Computed values

LiAlMo2O8 (P-1), holes | r2SCAN + spin-orbit coupling (remark: The holes are so heavy that they may hop rather than move in bands, which the calculation assumes) | Seebeck coefficient at 900 K (doping 1e+18 per cm³): 888 μV/K | Seebeck coefficient at 900 K (doping 1e+19 per cm³): 690 μV/K | Seebeck coefficient at 900 K (doping 1e+20 per cm³): 492 μV/K | Seebeck coefficient at 900 K (doping 1e+21 per cm³): 293 μV/K
Sb<sub>2</sub>Se<sub>3</sub> (Fdd2, no. 43), p-type transport | HSE06 + spin-orbit coupling | Seebeck coefficient at 900 K (doping 1e+18 per cm³): 6 μV/K | Seebeck coefficient at 900 K (doping 1e+19 per cm³): 284 μV/K | Seebeck coefficient at 900 K (doping 1e+20 per cm³): 260 μV/K | Seebeck coefficient at 900 K (doping 1e+21 per cm³): 114 μV/K
ordered Hg<sub>0.125</sub>Cd<sub>0.875</sub>Te (F-43m, no. 216), p-type transport | r2SCAN + spin-orbit coupling (remark: The undoped crystal's own electrons and holes change the coefficient by 10 μV/K or more up to 10¹⁸ per cm³ at 900 K, and the second set's often at heavier doping and lower temperature too. Those values hang on the gap, and on giving electrons and holes the same relaxation time. r2SCAN usually makes a gap too narrow. HSE06 gives these bands a gap of 1.00 eV) | Seebeck coefficient at 900 K (doping 1e+18 per cm³): 267 μV/K | Seebeck coefficient at 900 K (doping 1e+19 per cm³): 412 μV/K | Seebeck coefficient at 900 K (doping 1e+20 per cm³): 228 μV/K | Seebeck coefficient at 900 K (doping 1e+21 per cm³): 82 μV/K
orthorhombic antiperovskite Ca<sub>3</sub>AsN, free carriers (electrons) | r2SCAN + spin-orbit coupling | Seebeck coefficient at 900 K (doping 1e+18 per cm³): -605 μV/K | Seebeck coefficient at 900 K (doping 1e+19 per cm³): -409 μV/K | Seebeck coefficient at 900 K (doping 1e+20 per cm³): -221 μV/K | Seebeck coefficient at 900 K (doping 1e+21 per cm³): -77 μV/K